Computed values

At the r²SCAN level, lanthanum gallium germanide (La4Ga2Ge5) (No. 10) shows a dNN(Ga–Ga) of 2.45 Å, a nearest-neighbour Ga–Ge distance of 2.51 Å, a dNN(Ge–Ge) of 2.55 Å and a nearest-neighbour La–Ge distance of 3.16 Å.

According to r2SCAN+rVV10, tantalum nickel selenide (TaNi2Se6) (No. 12) has a nearest-neighbour Ni–Se distance of 2.35 Å and a nearest-neighbour Ta–Se distance of 2.56 Å.